Simulation summary

Q: What does r2SCAN shifted to the HSE06 gap give for Ga2CrNpO8 (Cmmm)?
A: The long-wavelength refractive index is 2.33, the optical dielectric constant is 5.43, the refractive index at 589 nm is 2.46, the birefringence Δn at long wavelengths is 0.373, the birefringence value (Δn) at λ = 589 nm is 0.488 and the energy at which direct absorption first reaches 1 per micrometre is 2.86 eV.

Q: What does r2SCAN+U+rVV10 shifted to the HSE06 gap give for CsCuMn2Cl8 (P-3)?
A: The long-wavelength refractive index is 2.68, the optical dielectric constant is 7.19, the refractive index at 589 nm is 1.58, the birefringence Δn at long wavelengths is 0.115, the birefringence value (Δn) at λ = 589 nm is 0.053 and the energy at which direct absorption first reaches 1 per micrometre is 0.94 eV.

Q: What does r2SCAN+rVV10 shifted to the HSE06 gap give for Cs2PbMgI6 (cesium lead magnesium iodide) (Fm-3m, cubic)?
A: The long-wavelength refractive index is 2.09, the optical dielectric constant is 4.35, the refractive index at 589 nm is 2.21, the Abbe's number is 11, the energy at which direct absorption first reaches 1 per micrometre is 3.24 eV and the calculated excess of the optical onset over the energy gap is 0.44 eV.

Q: What does r2SCAN+rVV10 shifted to the HSE06 gap give for PaCl4 (protactinium chloride) (I41/amd, tetragonal)?
A: The long-wavelength refractive index is 1.89, the optical dielectric constant is 3.58, the refractive index at 589 nm is 1.93, the birefringence Δn at long wavelengths is 0.050, the birefringence value (Δn) at λ = 589 nm is 0.057 and the Abbe's number is 34.

Task: estimate the r2SCAN+rVV10 shifted to the HSE06 gap result for CsRbSe3 (Cmc21).
Answer: long-wavelength refractive index 2.22, optical dielectric constant 4.92, refractive index at 589 nm 2.61, birefringence Δn at long wavelengths 0.526, birefringence value (Δn) at λ = 589 nm 0.920 and energy at which direct absorption first reaches 1 per micrometre 1.83 eV

Q: What does r2SCAN+rVV10 shifted to the HSE06 gap give for Ca3In2Sb4 (calcium indium antimonide) (Pnnm, orthorhombic)?
A: The long-wavelength refractive index is 3.62, the optical dielectric constant is 13.1, the refractive index at 589 nm is 4.48, the birefringence Δn at long wavelengths is 0.240, the birefringence value (Δn) at λ = 589 nm is 0.395 and the energy at which direct absorption first reaches 1 per micrometre is 0.62 eV.

Task: estimate the r2SCAN+rVV10 shifted to the HSE06 gap result for GdBiO2I2 (P4mm).
Answer: long-wavelength refractive index 2.42, optical dielectric constant 5.86, refractive index at 589 nm 2.56, birefringence Δn at long wavelengths 0.164, birefringence value (Δn) at λ = 589 nm 0.202 and Abbe's number 13

Q: What does r2SCAN+rVV10 shifted to the HSE06 gap give for Gd4CoCl5 (gadolinium cobalt chloride) (C2/m, monoclinic)?
A: The long-wavelength refractive index is 2.67, the optical dielectric constant is 7.13, the refractive index at 589 nm is 2.66, the birefringence Δn at long wavelengths is 0.337, the birefringence value (Δn) at λ = 589 nm is 0.471 and the energy at which direct absorption first reaches 1 per micrometre is 1.15 eV.